1. ScNiRhGe3 (I4/mmm): DFT (r2SCAN) unscreened plasma energy of free electrons 3.70 eV, least unscreened plasma energy over polarisations 3.25 eV, lowest plasmon 17.54 eV, sunlight absorbed by an opaque piece 43 %, daylight through a 10 nm film 22 %, width of hyperbolic range 0.00 eV